With HSE06, we obtain for intermetallic Ta2VCo2Ru (C2/m, monoclinic) a cell volume V (Z = 2) of 162.6 Å³. Calculations on Cu2CdHg3Ga2Se8 (C2, monoclinic) with r²SCAN yield a volume of the unit cell of 814.8 Å³ and a number of formula units Z of 2.